Computed values

r2SCAN+rVV10 gives C$_{12}$H$_{11}$N$_{3}$OS (P-1, No. 2) a mean net atomic charge of C from Bader analysis of 0.22 e, a mean net atomic charge of H from Bader analysis of 0.11 e, a mean net atomic charge of O from Bader analysis of -1.24 e, a mean net atomic charge of N from Bader analysis of -0.99 e and a mean net atomic charge of S from Bader analysis of 0.27 e.